Calculated properties

compound	space group	case	functional	result
AsCaP	No. 6	temperature: 300 K	r2SCAN	median group velocity of heat-carrying phonons along the direction of lowest thermal conductivity 2.1 km/s; median relaxation time τ of the heat carriers in the most thermally resistive direction 15 ps
Cs₂Te₆UY₂	No. 12	-	HSE06	computed VBM–CBM gap 1.73 eV